Calculated properties

GGA-PBEsol gives Cs2F5Zn (P4/mmm) (under biaxial strain of +1% in the (001) plane) a minimum optical phonon frequency ω<sub>min</sub> at the Γ point (imaginary modes negative) of 51.22 cm⁻¹. r²SCAN gives Sc4Ru5Al (P4/mmm) a bulk modulus B of 160 GPa. HSE predicts that manganese carbonate (MnCO3) (Pnma, orthorhombic) has a theoretical E<sub>gap</sub> of 5.4 eV. r2SCAN shifted to the HSE06 gap gives NiBaIO<sub>6</sub> (P312) a refractive index perpendicular to the c axis at 589 nm of 2.34 and a refractive index for 589 nm light polarised parallel to the c-axis of 1.94.